Calculated properties

Q: What does DFT (r2SCAN) give for Ho2CdH2 (I4/mmm) (remark: 4f moments left out)?
A: The total magnetic moment is 0.00 μB/formula unit.

Task: estimate the r2SCAN+rVV10 result for BiInSe2 (P4/mmm).
Answer: total spin moment 0.00 μB/formula unit

Task: estimate the BEEF-vdW result for CoNiCu2 (C2/m) (remark: another spin order may be lower).
Answer: magnetic moment 2.15 μB per formula unit

Q: What does DFT (r2SCAN) give for Sc3C2 (P2/m) (remark: the magnetic order is undecided)?
A: The magnetic moment is 0.00 μB per formula unit.

Q: What does r2SCAN+rVV10 give for Cs2SrCuBr6 (P4/mmm)?
A: The total magnetic moment is 0.00 μB/formula unit.

Q: What does DFT (r2SCAN) give for FeCo4Pt4 (C2/m)?
A: The total spin moment per formula unit is 12.20 μB.

Task: estimate the r2SCAN+U result for Ba3CaPu2O9 (P321).
Answer: total magnetic moment 0.00 μB/formula unit

Q: What does DFT (r2SCAN) give for FeZn3 (P63/mmc)?
A: The net moment per formula unit is 1.07 μB.

Q: What does SCAN give for B20 MnGe (remark: other calculations of this phase find no net moment)?
A: The total magnetic moment is 2.12 μB per formula unit.

Q: What does r2SCAN+U give for Fe3CrO6 (Cm)?
A: The magnetic moment is 3.0 μB/formula unit.

Q: What does DFT (PBEsol) give for InSb2Se (P4/mmm)?
A: The total magnetic moment per formula unit is 0.00 μB.

Q: What does DFT (r2SCAN) give for CdBON (R-3c)?
A: The magnetic moment per formula unit is 0.00 μB.

Q: What does DFT (r2SCAN) give for AgTa2Re2O12 (C2)?
A: The total spin moment is 0.00 μB per formula unit.

Task: estimate the r2SCAN+rVV10 result for Mn4GeTe5 (R-3m) (remark: not the ground state).
Answer: total magnetic moment per formula unit 19.99 μB

Q: What does DFT (r2SCAN) give for Ag2TiAl (P2/m)?
A: The total spin moment is 0.00 μB per formula unit.

Q: What does DFT (r2SCAN) give for Ru3IrO8 (Immm)?
A: The magnetic moment per formula unit is 0.50 μB.

Q: What does DFT (r2SCAN) give for Ag3HgAl2 (P-6m2)?
A: The net moment is 0.00 μB/formula unit.

Task: estimate the r2SCAN+U result for MnFeIn2O6 (P31m) (remark: the magnetic order is undecided).
Answer: net moment 0.33 μB per formula unit

Task: estimate the hybrid DFT (HSE06) result for Ag2Nb4O11 (Cmm2).
Answer: net magnetic moment per formula unit 0.00 μB

Q: What does WC give for MnCu4ZnGa2 (P4/mmm) (remark: another spin order may be lower)?
A: The magnetic moment per formula unit is 3.20 μB.

Q: What does OFR2 give for In2CrAlO6 (R3)?
A: The total spin moment is 3.0 μB per formula unit.

Task: estimate the LDA+U result for L12 TbTl3 (remark: not the ground state; doubtful: the cells may be in different spin or electronic states, so their differences needn't come from the stated change).
Answer: total magnetic moment per formula unit 5.88 μB

Q: What does DFT (r2SCAN) give for ZrFeSi2 (Pbam)?
A: The total spin moment per formula unit is 0.00 μB.

Q: What does DFT (r2SCAN) give for GdUPt2 (Amm2)?
A: The magnetic moment is 0.00 μB/formula unit.